Q: What does DFT-r2SCAN give for a chemically disordered alloy of Cu0.254Ir0.746 (#225)?
A: The mean separation between nearest-neighbor iridium atoms is 2.69 Å, the average iridium–copper nearest-neighbour (NN) separation is 2.69 Å and the mean separation between nearest-neighbor copper atoms is 2.65 Å.

Task: estimate the DFT-HSE06 result for U2RuPt3Si4 (#115).
Answer: theoretical bandgap energy 0.00 eV

Q: What does DFT-r2SCAN give for TaNbMo2 (#123)?
A: The CIE L* is 77, the a* (CIELAB colour) is 3, the b* is -1 and the CIELAB chroma is 3.

Task: estimate the DFT-r2SCAN result for a neutral O vacancy in delafossite CuAlO2 (R-3m) (O-rich).
Answer: formation energy without structural relaxation 6.52 eV and net moment change 0.0 μB

Q: What does r2SCAN+rVV10 give for C9H10EuN3O9 (#2)?
A: The G is 9.9 GPa, the E is 26.1 GPa, the Poisson's ratio is 0.32, the calculated density is 2.36 g/cc, the inverse volume compressibility is 18.8 GPa and the Ranganathan–Ostoja-Starzewski anisotropy index is 3.2.

Q: What does WC give for Hf2RhCu3 (#99) (at 8 GPa)?
A: The DOS near EF (about ±0.2 eV) is 0.495 states/eV per atom.

Q: What does DFT-r2SCAN give for MgCuIn2 (P4mm)?
A: The real part of the dielectric function at 633 nm is -35 and the ε2 at 633 nm is 16.

Q: What does DFT-r2SCAN give for CrCu2ScN (#123) (remark: doubtful: a reported test of magnetic order or of stability may not show what is said of it)?
A: The magnetic moment is 0.56 μ_B/atom.